Calculated properties

When VMoAlGe$_3$ (Cm) (constrained to the VMoSiGe$_3$ lattice) is calculated with HSE06, the average DOS within approximately ±0.4 eV of the Fermi level is 0.339 states/eV per atom. When Nb$_5$Sn (P2/m) is calculated with r²SCAN+rVV10+SOC, the average DOS within approximately ±0.4 eV of the Fermi level is 0.794 states/eV per atom. When a neutral Sn vacancy (V$_{\mathrm{Sn}}$) in Sr$_3$Ir$_4$Sn$_4$ (I$\bar{4}$2m) (supercell size: 33 atoms) is calculated with PBEsol, the average DOS within approximately ±0.4 eV of the Fermi level is 0.544 states/eV per atom. When Pt substituting for Pd in Y3PdAg2 (P-3m1) (1 in 6) is calculated with HISS, the average DOS within approximately ±0.4 eV of the Fermi level is 0.533 states/eV per atom.